First-principles data

formula; symmetry; method; remark; result
Tl2NiZrTe4; I-42m; LDA; -; total spin moment per formula unit 0.45 μB
LaAg8Al4; I4/mmm; r²SCAN; -; total magnetic moment 0.00 μB per formula unit
NbMo3O8; C222; PBE; another spin order may be lower; total spin moment 6.36 μB per formula unit
BaCoO2H; P4/mmm; PBEsol+SOC; another spin order may be lower; total spin moment per formula unit 2.00 μB
CaSn4Te5; I4/mmm; HSE06; -; magnetic moment 0.00 μB per formula unit
Na2V3O7; P-3; r²SCAN+U; -; magnetic moment per formula unit 3.0 μB
Rb2NaVO4; P-42_1m; r²SCAN; -; net magnetic moment per f.u. 0.00 μB
NaFe3O5; Pnnm; r²SCAN+U; -; total spin moment per formula unit 0.00 μB
TiVCl6; R-3; PBE; -; magnetic moment 3.00 μB per formula unit
NiMn4O8; R-3m; r²SCAN+rVV10; -; total spin moment 6.00 μB per formula unit
ScGa2; P6/mmm; r²SCAN; -; net magnetic moment 0.00 μB per formula unit
MoAl2; Fm-3m; PBEsol; "doubtful; another spin order may be lower"; magnetic moment 0.67 μB per formula unit
C3H11MnNO8P2; P-1; r²SCAN+U+rVV10; -; magnetic moment 0.00 μB/formula unit
MnFe2B3; Pnma; r²SCAN; -; net moment 6.45 μB/formula unit
Bi2S3; R-3m; HSE06+D3; -; total spin moment per formula unit 0.00 μB
Gd2Ti6Fe8Ge3; R-3m; PBE+U; another spin order may be lower; magnetic moment 9.90 μB per formula unit
W5O12; P2_13; HSE06; -; total magnetic moment 0.00 μB per formula unit
Hg26BeS27; F-43m; HSEsol; -; total magnetic moment 0.00 μB per formula unit
lithium oxalate; P-1; r²SCAN; -; total magnetic moment 0.00 μB/formula unit
Co3Al2; P4/mmm; r²SCAN; another spin order may be lower; total spin moment per formula unit 2.60 μB
NaAg3Bi2Ni4V6O24; I2_12_12_1; r²SCAN+U; the magnetic order is undecided; net magnetic moment 0.00 μB/formula unit
MoFe14Si; Cmmm; r²SCAN; -; magnetic moment 34.42 μB/formula unit
Zr3Ti3Cr6Ge5Si; P-62m; r²SCAN; -; magnetic moment 10.97 μB/formula unit
Ti3RuC3; P4/mmm; r²SCAN; -; net moment 0.00 μB/formula unit